TiBr2 in C2/m, ultrathin sheet, 3 layers | rev-vdW-DF2 | surface electron affinity χ 4.35 eV